With HSE06, we obtain for RbCaAs (P4/nmm) a volume of the conventional unit cell of 211.9 Å³ and a number of atoms in the cell of 6.

Calculations on Pt₂Al₃ (P3̄m1) with HSE06 yield a volume of the conventional unit cell (Z = 1) of 79.55 Å³ and a volume per atom of 15.91 Å³.

With MACE-MPA-0 (machine-learned potential), we obtain for CdBi₂O₆ (C2/m) a volume of the conventional unit cell of 244.7 Å³ and a number of formula units Z of 2.

Calculations on CsRbCu₂SSe (Amm2) with PET-MAD-S 1.6+D3(BJ) (machine-learned potential) yield a volume of the conventional unit cell of 391.0 Å³ and a number of atoms in the cell of 12.

With GFN1-xTB (tight binding), we obtain for Mo4SSe7 (Pm) (remark: doubtful: it relaxed to a cell whose proportions differ from the given one's by over 8%) a volume of the conventional unit cell of 239.6 Å³ and a number of formula units Z of 1.

Calculations on Ta₂Nb₃N₅ (Immm) with MACE-MPA-0 (machine-learned potential) yield a volume of the conventional unit cell (20 atoms) of 221.6 Å³.

With MACE-MPA-0 (machine-learned potential), we obtain for CdHgGeSe₄ (I4̄) a volume of the conventional unit cell of 397.7 Å³ and a number of atoms in the cell of 14.

With PET-OMat-S (machine-learned potential), we obtain for LaB₆ (Pm3̄m) a volume of the conventional unit cell (Z = 1) of 71.73 Å³.

With r2SCAN, we obtain for MgCu₂SiS₄ (I4̄2m) a volume of the conventional unit cell (16 atoms) of 297.3 Å³ and a volume per atom of 18.58 Å³.

Calculations on TaW₂Si₆ (C222) with PBE yield a volume of the conventional unit cell of 251.7 Å³ and a number of atoms in the cell of 18.

With r2SCAN, we obtain for PbCu(OH)4·H2O (P1) a volume of the conventional unit cell of 152.5 Å³ and a number of formula units Z of 1.

Calculations on Pd₃Au₂Ga₂ (C2/m) with PET-OMat-S (machine-learned potential) yield a volume of the conventional unit cell of 233.2 Å³, a number of atoms in the cell of 14 and a volume per atom of 16.66 Å³.

With PBEsol, we obtain for BaCaSi₄ (I4̄m2) a volume of the conventional unit cell of 267.0 Å³ and a number of formula units Z of 2.

With r2SCAN, we obtain for Na₂Mn(SO₄)F₂ (C2/m) a volume of the conventional unit cell of 508.8 Å³ and a number of atoms in the cell of 40.

Calculations on GdAgSn (P63mc) with r2SCAN yield a volume of the conventional unit cell of 145.2 Å³ and a number of formula units Z of 2.

Calculations on Ba2SnMo2N4 (I4/mmm) with r2SCAN yield a volume of the conventional unit cell (Z = 2) of 331.6 Å³.

Calculations on wurtzite InAs (P63mc) with SevenNet-0 (machine-learned potential) yield a volume of the conventional unit cell (Z = 2) of 118.5 Å³.

With r2SCAN+rVV10, we obtain for Mg2SbI (Cmcm) a volume of the conventional unit cell of 517.8 Å³, a number of atoms in the cell of 16 and a volume per atom of 32.36 Å³.

With r2SCAN, we obtain for Sr₅Zn₂ (C2/c) a volume of the conventional unit cell (Z = 4) of 1172 Å³ and a volume per atom of 41.84 Å³.

Calculations on TiSn₄S₈Se₂ (C2/m) with r2SCAN+D3(BJ) yield a volume of the conventional unit cell of 691.1 Å³, a number of formula units Z of 2 and a volume per atom of 23.04 Å³.

Calculations on LiBSiSe₄ (I4̄) with r2SCAN yield a volume of the conventional unit cell (Z = 2) of 305.4 Å³.

Calculations on Hf₂CTa (Imm2) with PBEsol yield a volume of the conventional unit cell of 129.3 Å³ and a number of atoms in the cell of 8.

Calculations on Th₂CI₃ (C2/m) with r2SCAN yield a volume of the conventional unit cell (24 atoms) of 845.3 Å³.

With r2SCAN, we obtain for Pd₂BiPo (P6̄m2) a volume of the conventional unit cell of 92.48 Å³, a number of formula units Z of 1 and a volume per atom of 23.12 Å³.

Calculations on rutile HfO₂ with MACE-MPA-0+D3(BJ) (machine-learned potential) yield a volume of the conventional unit cell (6 atoms) of 75.44 Å³.

Calculations on Rb₂LiAlF₆ (P3̄m1) with AM05 yield a volume of the conventional unit cell (10 atoms) of 153.6 Å³ and a volume per atom of 15.36 Å³.

Calculations on GaAlSb₂ (Pmn2₁) with PBEsol+D3 yield a volume of the conventional unit cell of 227.5 Å³ and a number of formula units Z of 2.

With r2SCAN+rVV10, we obtain for Li₅Hg₂Bi₅ (P4mm) a volume of the conventional unit cell (Z = 1) of 275.4 Å³.

With PBEsol, we obtain for Ag (Fm-3m) a volume of the conventional unit cell (4 atoms) of 66.41 Å³.

With r2SCAN+rVV10, we obtain for Mn₂Ga₂Al₂Te₇Se (Pm) a volume of the conventional unit cell of 425.9 Å³ and a number of formula units Z of 1.

Calculations on NiGeSb (Pbca) with r2SCAN+rVV10 yield a volume of the conventional unit cell of 423.4 Å³ and a number of atoms in the cell of 24.

With PBEsol, we obtain for Mg₅Pd₄Fe (P4/mmm) a volume of the conventional unit cell of 153.8 Å³, a number of formula units Z of 1 and a volume per atom of 15.38 Å³.